DFT results

Task: estimate the SOGGA11 result for Pb3SnSe4 in R-3m, rhombohedral.
Answer: unit cell volume (hexagonal axes) 663.8 Å³ and number of atoms in the cell 24

Task: estimate the r2SCAN result for skutterudite PrOs4P12.
Answer: unit cell volume (Z = 2) 532.4 Å³

Task: estimate the MACE-MPA-0 (machine-learned potential) result for Mg5OSe4 in Immm, orthorhombic.
Answer: unit cell volume 371.7 Å³ and number of atoms in the cell 20

Task: estimate the PBE result for Hg2PF in R3m, rhombohedral.
Answer: unit cell volume (hexagonal axes, 12 atoms) 296.4 Å³

Q: What does HSE06+D3 give for Li2ThAs2 in P-3m1, trigonal?
A: The unit cell volume is 104.1 Å³ and the number of atoms in the cell is 5.

Q: What does r2SCAN give for Pt5AgSi in P4/mmm, tetragonal?
A: The unit cell volume is 109.4 Å³ and the number of formula units Z is 1.

Task: estimate the HSE06 result for TiTa2C3 in C2/m, monoclinic.
Answer: unit cell volume 128.2 Å³ and number of atoms in the cell 12

Task: estimate the r2SCAN result for CrIr2Ni9 in P4/mmm, tetragonal.
Answer: unit cell volume 138.2 Å³, number of atoms in the cell 12 and volume per atom 11.51 Å³

Task: estimate the SCAN result for zinc-blende gallium antimonide in F-43m, cubic.
Answer: unit cell volume 227.2 Å³, number of formula units Z 4 and volume per atom 28.40 Å³

Task: estimate the PBE result for MoPt in P4/mmm, tetragonal.
Answer: unit cell volume 31.00 Å³ and number of formula units Z 1

Task: estimate the r2SCAN result for FeB-type YNi in Pnma, orthorhombic.
Answer: unit cell volume 160.9 Å³, number of formula units Z 4 and volume per atom 20.11 Å³

Task: estimate the PET-OMat-S (machine-learned potential) result for monoclinic gallium(III) selenide.
Answer: unit cell volume (20 atoms) 524.4 Å³

Task: estimate the rVV10 result for C18H10I2N2 in P21/c, monoclinic.
Answer: unit cell volume 722.7 Å³ and number of formula units Z 2

Task: estimate the r²SCAN-L result for Ti3Mo2WGe2Si in Amm2, orthorhombic.
Answer: unit cell volume (Z = 2) 279.3 Å³

Q: What does PET-OMat-S (machine-learned potential) give for Nb2Cr2CN in P4mm, tetragonal?
A: The unit cell volume is 69.48 Å³, the number of formula units Z is 1 and the volume per atom is 11.58 Å³.

Task: estimate the r2SCAN result for Tl2Ag2GeTe4 in Fmm2.
Answer: unit cell volume (Z = 4) 1106 Å³ and volume per atom 30.73 Å³

Task: estimate the r2SCAN result for Ti4Nb2N7 in P-3m1.
Answer: unit cell volume 128.6 Å³ and number of atoms in the cell 13

Q: What does PET-OMat-S (machine-learned potential) give for Sn2CdSeTe2 in C2, monoclinic?
A: The unit cell volume is 359.2 Å³ and the number of atoms in the cell is 12.

Task: estimate the MACE-MPA-0 (machine-learned potential) result for CdZn5S3Se3 in P3m1, trigonal.
Answer: unit cell volume 275.5 Å³ and number of formula units Z 1

Task: estimate the PBEsol result for Ba2MgH6 in P-3m1, trigonal.
Answer: unit cell volume (Z = 1) 122.5 Å³ and volume per atom 13.61 Å³

Q: What does PBEsol give for LiAgZn2 in Fm-3m?
A: The unit cell volume (Z = 4) is 230.7 Å³ and the volume per atom is 14.42 Å³.

Q: What does r2SCAN give for Nd4Ge3S12 in R3c, rhombohedral?
A: The unit cell volume (hexagonal axes) is 2616 Å³ and the number of atoms in the cell is 114.

Task: estimate the r2SCAN result for ordered PdNiAs0.5P0.5 in P4mm, tetragonal.
Answer: unit cell volume (6 atoms) 80.83 Å³

Task: estimate the PET-MAD-S 1.6 (machine-learned potential) result for Zn3HgS3Te in Pmm2, orthorhombic.
Answer: unit cell volume 184.9 Å³, number of formula units Z 1 and volume per atom 23.11 Å³